strontium cadmium antimonide SrCd2Sb2 (space group P-3m1) by r²SCAN → unit-cell volume 154.0 Å³, number of atoms in the cell 5, volume per atom 30.80 Å³
orthorhombic NiTiSi by r²SCAN → volume of the unit cell 155.5 Å³, number of atoms in the cell 12
lithium copper antimonide Li2CuSb (space group F-43m) by r²SCAN → unit cell volume (Z = 4) 249.8 Å³
Te (space group Pm-3m) by DFT-LDA → conventional cell volume 30.96 Å³, number of atoms in the cell 1
MoGe3P5 (space group P-3m1) by r²SCAN+rVV10 → unit cell volume (18 atoms) 358.9 Å³
intermetallic Nb8Fe (space group Fmmm) by MACE-MPA-0 (machine-learned potential) → unit cell volume (36 atoms) 629.1 Å³
1T-PdSe2 by GGA-PBEsol → volume of the conventional unit cell (Z = 1) 57.52 Å³
intermetallic Pt5Ni3 (space group R-3m) by EAM (force field) → unit cell volume (hexagonal axes, 24 atoms) 319.0 Å³, volume per atom 13.29 Å³
Al5PAs3Sb (space group R3m) by vdW-DF3-opt2 → unit cell volume (hexagonal axes) 716.1 Å³, number of formula units Z 3
silver aluminum sulfide AgAlS2 (space group R-3m) by r²SCAN+D3(BJ) → unit cell volume (hexagonal axes, Z = 3) 231.5 Å³, volume per atom 19.30 Å³
rock-salt EuSe (space group Fm-3m) by GGA-PBEsol → cell volume (Z = 4) 212.0 Å³
intermetallic Ta8Pd (space group I4/mmm) by EAM (force field) → volume of the conventional unit cell 323.0 Å³, number of atoms in the cell 18
α-Zn2BaAs2 (space group Pnma) by GGA-PBEsol → unit cell volume 449.0 Å³, number of atoms in the cell 20, volume per atom 22.45 Å³
intermetallic Y2Tc3Ga (space group P63/mmc) by r²SCAN → volume of the conventional unit cell 220.4 Å³, number of formula units Z 2
cadmium indium telluride Cd2In2Te5 (space group C2) by r²SCAN+rVV10 → cell volume (Z = 2) 631.6 Å³
silver tantalum oxide AgTaO3 (space group R-3c) by PET-MAD-S 1.6 (machine-learned potential) → cell volume V (hexagonal axes) 361.0 Å³, number of formula units Z 6
MgCoO2 (space group Pmn21) by rigid-ion Morse (force field) (remark: not the ground state) → volume of the conventional unit cell (Z = 2) 96.17 Å³
TiSr3GeO7 (space group I4mm) by MACE-MPA-0+D3(BJ) (machine-learned potential) → unit cell volume (Z = 2) 303.8 Å³, volume per atom 12.66 Å³
yttrium aluminum oxide Y3AlO6 (space group R3) by GGA-PBEsol → cell volume V (hexagonal axes, Z = 3) 374.5 Å³, volume per atom 12.48 Å³
B2 MgAu (space group Pm-3m) by r²SCAN → conventional cell volume 35.00 Å³, number of formula units Z 1, volume per atom 17.50 Å³
BiCaSe2F (space group P4/nmm) by HSE → conventional cell volume (10 atoms) 238.6 Å³
hafnium titanium oxide Hf3TiO8 (space group R-3m) by PET-OMat-S (machine-learned potential) → conventional cell volume (hexagonal axes, 36 atoms) 378.9 Å³
scandium hafnium silicide ScHf3Si4 (space group Pm) by r²SCAN+rVV10 → volume of the unit cell (8 atoms) 136.1 Å³, volume per atom 17.01 Å³
KIrS2 (space group R-3m) by r²SCAN → volume of the unit cell (hexagonal axes, 12 atoms) 239.5 Å³
gallium vanadium oxide GaVO4 (space group Pnc2) by r²SCAN → volume of the unit cell 117.6 Å³, number of atoms in the cell 12
Mg3ZnIn (space group C2/m) by r²SCAN → conventional cell volume (Z = 4) 412.1 Å³
Ta2W2S7Se (space group P3m1) by rVV10 → unit cell volume 236.0 Å³, number of formula units Z 1
intermetallic NbVW (space group P4/nmm) by r²SCAN → volume of the unit cell 94.08 Å³, number of atoms in the cell 6
Mo4CoGaSe7S (space group R3m) by r²SCAN → unit cell volume (hexagonal axes, 42 atoms) 844.0 Å³
magnesium tin zinc oxide MgSn2ZnO4 (space group Pmmm) by GGA-PBE (remark: doubtful: it relaxed to a cell whose proportions differ from the given one's by over 8%) → volume of the conventional unit cell 111.7 Å³, number of formula units Z 1
intermetallic RuIrAgCu (space group P3m1) by GGA-PBE → unit cell volume (Z = 1) 58.35 Å³
beryllium molybdenum oxide BeMoO4 (space group I-4) by r²SCAN → unit cell volume 229.8 Å³, number of atoms in the cell 12, volume per atom 19.15 Å³